crystal	space group	case	functional	result
La₂GeI₂	R3̄m, No. 166	atomically thin sheet, 3 ML	rev-vdW-DF2	mean NN distance 3.160 Å; height difference Δz between the highest and lowest atoms 29.02 Å; average spacing between neighboring layers 10.78 Å
AuAg₄Zn₄(110) surface	I4/mmm, No. 139	slab thickness = 6.2 Å	DFT-PBEsol	surface energy 1.12 J m-2
Ba₄MnPu₃O₁₂	Fmm2, No. 42	-	r2SCAN shifted to the HSE06 gap	calculated onset–gap separation (E_onset − E_gap) 0.17 eV; direct absorption onset at α = 10 μm⁻¹ 3.00 eV; direct contribution to the absorption coefficient at 589 nm 0.00 per μm; η_max of an ideal 0.5 μm thick solar cell (direct transitions only) 9.4 %
zavaritskite (BiOF)	P4/nmm	(101) surface, ending in F over O	DFT-r2SCAN	occupied surface-state energy referenced to the valence band top 0.19 eV; half the trace of the surface stress tensor (tensile positive) -0.6 N/m
CaFeOS	P63mc	-	DFT-HSE06	ε∞ 5.04; index of refraction 2.24; n_max − n_min 0.289; optical reflectivity at photon energies below Eg 0.147; optical polarizability 9.32 Å³ per formula unit
ScGe₂TaO₈	I4̄m2, No. 119	-	DFT-r2SCAN	C11 383 GPa; C12 93.9 GPa; C13 149 GPa; C33 476 GPa; C44 92.6 GPa; C66 45.4 GPa
Pd₆GaSb₂	P6̄2m, No. 189	-	DFT-r2SCAN	C11 219 GPa; C12 125 GPa; C13 135 GPa; C33 139 GPa; C44 57.3 GPa
Cs₂RbInAs₂	Ibam, No. 72	-	r2SCAN+rVV10	heat of formation -0.63 eV per atom
VMo₁₄Cr	P4/mmm, No. 123	-	DFT-r2SCAN	minimum molybdenum–chromium bond distance d_min 2.69 Å; nearest-neighbour spacing d(Mo–Mo) 2.69 Å; minimum vanadium–molybdenum bond distance d_min 2.70 Å
Y₂ScInO	P4/mmm, No. 123	-	DFT-HSE06	heat of formation -1.51 eV per atom
Ba₂CuGa	P2₁/m, No. 11	-	DFT-r2SCAN	colour parameter L* 77; a* (CIELAB colour) -1; CIE b* 5; metric chroma C*ab 5
KHg₄SbTe₃	P4̄3m, No. 215	-	r2SCAN+rVV10	heat of formation -0.22 eV per atom